Computed values

compound & space group & case & method & remark & result & lab value \\
\hline
amorphous Ni-Hf-Al (15 at.% Hf and 14 at.% Al, balance Ni) & - & - & r2SCAN meta-GGA & a learned potential made the glass; some cells are partly ordered & density 9.66 g cm⁻³ & - \\
MnP-type VS & - & no spin & r2SCAN meta-GGA & - & density 5.10 g cm⁻³; energy of cohesion 4.85 eV/atom; density of states at the Fermi level 0.897 per eV per atom & VS (phase not stated): density 4.89 g/cm³ (specific gravity) \\
amorphous silicon lanthanum titanium oxide (Si$_{0.75}$La$_{0.2}$Ti$_{0.05}$O$_{1.9}$) & - & - & a learned potential & - & density 3.067 g cm⁻³; atomic number density 65.62 atoms/nm³; mean cation coordination number 4.564 & - \\
MgRh2Sb & Fm-3m & - & r2SCAN meta-GGA & - & density 9.30 g cm⁻³; E$_{hull}$ (compound itself excluded from the hull) 67 meV/atom; energy of cohesion 4.33 eV/atom; density of states at the Fermi level 0.54 per eV per atom & - \\
Al1 Cu1 Mo3 Nb3 & Pmm2, no. 25 & - & DFT (PBEsol) & - & density 8.760 g cm⁻³; mean nearest-neighbor separation 2.551 Å; a 4.971 Å; unit-cell edge length b 5.007 Å; cell parameter along the c axis 5.005 Å; avg. NN distance at the Cu site (12 neighbors) 2.795 Å & - \\
Co2 La1 Na1 O5 & P2$_1$/m, no. 11 & - & r2SCAN meta-GGA & - & density 5.93 g cm⁻³; E$_{hull}$ (compound itself excluded from the hull) 27 meV/atom; energy of cohesion 5.28 eV/atom & - \\
B3 Co1 Mn1 & Cmcm, no. 63 & - & r2SCAN meta-GGA & - & density 6.31 g cm⁻³; E$_{hull}$ (compound itself excluded from the hull) 28 meV/atom; energy of cohesion 5.60 eV/atom; density of states at the Fermi level 0.30 per eV per atom & - \\
Te11 Zr10 & P3m1, no. 156 & no spin & r2SCAN meta-GGA & - & density 7.27 g cm⁻³; energy of cohesion 4.91 eV/atom; density of states at the Fermi level 0.372 per eV per atom & - \\
Fe2 Ge4 Se1 Te5 & C2/m, no. 12 & - & DFT (PBEsol) & - & density 6.829 g cm⁻³; mean nearest-neighbor separation 2.709 Å; a 12.99 Å; unit-cell edge length b 4.141 Å; cell parameter along the c axis 11.18 Å; conventional unit-cell parameter β 115.1 deg & - \\
SrSb2 & P21/m & - & r2SCAN+rVV10 & - & density 5.76 g cm⁻³; E$_{hull}$ (compound itself excluded from the hull) -9 meV/atom; energy of cohesion 3.33 eV/atom; density of states at the Fermi level 0.03 per eV per atom & - \\
Hg1 S1 Sn1 & P2$_1$/m, no. 11 & - & r2SCAN+rVV10 & - & density 7.08 g cm⁻³; E$_{hull}$ (compound itself excluded from the hull) 91 meV/atom; energy of cohesion 2.66 eV/atom; density of states at the Fermi level 0.03 per eV per atom & - \\
In1 Sb1 Se1 & P-3m1, no. 164 & - & r2SCAN+rVV10 & - & density 5.54 g cm⁻³; E$_{hull}$ (compound itself excluded from the hull) 27 meV/atom; energy of cohesion 3.12 eV/atom & - \\